ordered FrBr₀.₄I₀.₆ in C2/m was studied in HSE12, where its computed minimum direct band gap equals 4.779 eV.
Within DFT (r2SCAN), Cs₃Ti₈O₁₆ in Cm (remark: the magnetic order is undecided) is found to have a maximum atomic magnetic moment μ_max of 0.37 Bohr magnetons and a magnetization of 0.03 T.
La₂NiSb₄ in P4̄m2 was studied in r²SCAN+rVV10, where its computed energy gap equals 0.00 eV.
Within DFT-PBEsol, anti-ThCr2Si2-type Gd₂BiO₂ (+3% [001]/[100] shear strain) is found to have a density of states within about 0.2 eV of the Fermi energy of 0.140 states/eV per atom, a DOS spin polarization near EF of -10.71 %, a largest single-site spin moment (m_max) of 6.829 Bohr magnetons, a ΔE vs. the undeformed cell of 1.470 meV atom⁻¹ and a σ_shear of 0.777 GPa.
Within DFT (r2SCAN), Cu₃AsSeS₃ in Cm is found to have a lattice vibrational free energy at 50 K of 33 meV atom⁻¹, a lattice vibrational free energy at 100 K of 29 meV atom⁻¹, a lattice vibrational free energy at 200 K of 10 meV atom⁻¹, a lattice vibrational free energy at 298 K of -19 meV atom⁻¹, a lattice vibrational free energy at 600 K of -152 meV atom⁻¹ and a lattice vibrational free energy at 1000 K of -386 meV atom⁻¹.
YRuGa₂ in Pnma was studied in DFT (r2SCAN), where its maximum zone-center phonon frequency without the nonanalytic correction equals 274 cm-1, its lowest optic-mode frequency ω_opt,min equals 71 cm-1 and its frequency of Y vibrating in phase with its periodic images equals 133.9 cm-1.
Within DFT (r2SCAN), Na4SeO5 in P-1 is found to have a bulk modulus B of 54 GPa.
Zr₂TiPt₄Sb₄ in I4̄2m was studied in DFT (r2SCAN), where its shortest Ti–Pt distance equals 2.59 angstrom, its shortest Pt–Sb distance equals 2.70 angstrom and its shortest Zr–Pt distance equals 2.71 angstrom.